Rb2Pt3S4 (space group Fmmm)
functional: r2SCAN+rVV10
cohesive energy per atom with spin-orbit coupling (SOC): 4.21 eV/atom

AlIrRuTi (space group #216)
functional: r2SCAN meta-GGA
cohesive energy per atom with spin-orbit coupling (SOC): 6.26 eV/atom

Hf2ZnCaN4 (space group #63)
functional: r2SCAN meta-GGA
cohesive energy per atom with spin-orbit coupling (SOC): 5.78 eV/atom

MgTa2S4 (space group Imm2)
functional: r2SCAN meta-GGA
cohesive energy per atom with spin-orbit coupling (SOC): 5.39 eV/atom

Pt2Co (space group #62)
functional: r2SCAN meta-GGA
cohesive energy per atom with spin-orbit coupling (SOC): 5.09 eV/atom

Ta2ScS4 (space group #44)
functional: r2SCAN meta-GGA
cohesive energy per atom with spin-orbit coupling (SOC): 5.87 eV/atom